formula	space group	method	long-wavelength birefringence in the independent-particle approximation	static refractive index in the independent-particle approximation
Zr3O3N2	Cmcm	r2SCAN+rVV10 with independent particles and HSE06's gap, at long wavelengths	0.302	2.23
Ca₂AgO₃	P1̄	r2SCAN with independent particles and HSE06's gap, at long wavelengths	2.110	2.92